Computed values

KBaNpS$_{4}$ (space group No. 107) was studied in r²SCAN+rVV10, where its mean Bader charge (K) equals 0.85 e, its mean Bader charge (Ba) equals 1.54 e, its mean Bader charge (Np) equals 2.01 e and its mean Bader charge (S) equals -1.10 e.
CoRh$_{2}$Se$_{2}$S$_{2}$ (space group No. 74) was studied in HSE03, where its density of states within about 0.4 eV of the Fermi level equals 0.517 states/eV per atom.
Within r²SCAN+U, Rb$_{5}$UO$_{5}$ (space group No. 12) is found to have a states at the Fermi level per eV per atom of its element (U 6d) of 0.001, a states at the Fermi level per eV per atom of its element (U 5f) of 0.015 and a states at the Fermi level per eV per atom of its element (O 2p) of 0.008.
Ca$_{5}$In$_{2}$P$_{6}$ (space group No. 55) was studied in r2SCAN meta-GGA, where its shear modulus equals 37.8 GPa, its Young's modulus equals 93.3 GPa, its Poisson ratio equals 0.23, its density equals 3.36 g/cm³, its hydrostatic bulk modulus equals 58.0 GPa and its universal anisotropy index equals 0.19.
Within r2SCAN meta-GGA, SrRh$_{4}$Sn$_{6}$ (space group No. 121) is found to have a calculated band gap of 0.0 eV.
Within r2SCAN meta-GGA, MgPd$_{4}$Bi (space group No. 12) is found to have a shear modulus of 27.2 GPa, a Young's modulus of 76.0 GPa, a Poisson ratio of 0.40, a density of 10.8 g/cm³, a hydrostatic bulk modulus of 123 GPa and a universal anisotropy index of 1.6.
Within r2SCAN meta-GGA, CaPdO$_{3}$ (space group No. 148) is found to have an electron density of states mass of 18 m_e, an effective density of conduction states at 300 K of 2e+21 per cm³, a distance to the next conduction band of 0.08 eV, a hole mass of 4.8 m_e, a hole density of states mass of 13 m_e and an effective density of valence states at 300 K of 1.2e+21 per cm³.
rubidium lithium sulfate (space group No. 14) was studied in HSE06 hybrid DFT, where its calculated least direct gap equals 7.23 eV and its calculated band gap with spin-orbit coupling equals 7.22 eV.
AgFeF$_{4}$ (space group No. 63) was studied in r²SCAN+U, where its bulk modulus equals 67 GPa.
Within PET-OMat-S (machine-learned potential), LaRuZnB2 (space group I-4m2) is found to have a lowest optical phonon at the zone centre (negative if imaginary) of 91.73 cm⁻¹.
Within r2SCAN meta-GGA, PdSn5As4 (space group I4/mmm) is found to have a plasma frequency of 6.42 eV, a rms Fermi velocity of 9.62 ×10⁵ m/s, a resistivity times mean free path of 12.3 ×10⁻¹⁶ Ω m², a lowest plasma frequency of 4.99 eV, a highest plasma frequency of 7.03 eV and a resistivity times mean free path along best axis of 10.5 ×10⁻¹⁶ Ω m².
Within r2SCAN meta-GGA, Sc$_{5}$RuCu$_{4}$ (space group No. 123) is found to have a field gradient Vzz (Ru) of 5.11 ×10²¹ V/m², a field gradient's asymmetry (Ru) of 0.00, a quadrupole coupling size (Ru) of 56.8 MHz and a highest NQR line (Ru) of 17.0 MHz.
Within HSE06 hybrid DFT, K2MoI4Cl2 (space group C2/m) is found to have a calculated least direct gap of 0.94 eV.
Within r²SCAN shifted to the HSE06 gap with spin–orbit coupling, Ra$_{2}$PoO (space group No. 129) is found to have a refractive index at long wavelengths of 2.36, an electronic permittivity of 5.58, a refractive index at 589 nm of 2.71, a birefringence at long wavelengths of 0.090, a birefringence at 589 nm of 0.216 and an onset of direct absorption at 1 per μm of 1.96 eV.
K$_{2}$UAs$_{2}$O$_{9}$ (space group No. 59) was studied in r2SCAN meta-GGA, where its electrons per atom (filled shells, K 3p) equals 6.0, its band centre from the valence band top (filled shells, K 3p) equals -10.82 eV, its electrons per atom (filled shells, U 6d) equals 1.7, its band centre from the valence band top (filled shells, U 6d) equals -2.99 eV, its electrons per atom (filled shells, U 5f) equals 2.6 and its band centre from the valence band top (filled shells, U 5f) equals -1.43 eV.
Pd$_{5}$In (space group No. 65) was studied in r2SCAN meta-GGA, where its states at the Fermi level per eV per atom of its element (Pd 4d) equals 0.80, its states at the Fermi level per eV per atom of its element (In 5s) equals 0.095 and its states at the Fermi level per eV per atom of its element (In 5p) equals 0.17.
Within HSE06 hybrid DFT, Rb$_{2}$XeF$_{8}$ (space group No. 44) is found to have a calculated band gap of 4.4 eV.
Within HSE06 hybrid DFT, Cr$_\text{Pt}$ in a sheet of MnPt$_{3}$O$_{8}$ (1 in 9) is found to have an electron affinity of 6.8 eV.
Within r²SCAN+rVV10, K$_{3}$TeI$_{7}$ (space group No. 8) is found to have a nearest neighbours (Te–I) of 2.88 Å and a nearest neighbours (K–I) of 3.38 Å.
The 189Os Mössbauer spectrum of OsI2F2 (space group Cmmm) was studied in r²SCAN+rVV10, where its isomer shift against a source of ¹⁸⁹Ir (Os) equals 0.58 mm/s.
Sr$_{7}$ZrSi$_{6}$O$_{21}$ (space group No. 148) was studied in r2SCAN meta-GGA, where its elastic constant (C11) equals 156 GPa, its elastic constant (C12) equals 56.6 GPa, its elastic constant (C13) equals 65.3 GPa, its elastic constant (C33) equals 118 GPa, its elastic constant (C44) equals 45.3 GPa and its elastic constant (C14) equals -6.9 GPa.
Within r2SCAN meta-GGA, Ta2BSb (space group P63/mmc) is found to have an electrons per atom (filled shells, Sb 5p) of 3.5 and a band centre from the Fermi level (filled shells, Sb 5p) of -3.77 eV.
Mg$_\text{Al}$ in Ga$_{3}$AlP$_{4}$ (space group No. 215) (in the growth that favours it most) was studied in r²SCAN with HSE06 band edges, where its formation energy with Fermi level in mid gap equals 0.56 eV.
Within MACE-MPA-0+D3(BJ) (machine-learned potential), Si6H22N2O6P2 (space group P21/c) (remark: doubtful: it relaxed to a cell whose proportions differ from the given one's by over 8%) is found to have a volume of 12 Å³ per atom.